DFT results

With r²SCAN, we obtain for Pt2Hf [Fmmm] a volume of the conventional unit cell of 206.0 Å³, a number of formula units Z of 4 and a volume per atom of 17.17 Å³. With r²SCAN+U+rVV10, we obtain for CrAgBr4 [P2/m] a volume of the conventional unit cell (6 atoms) of 158.0 Å³.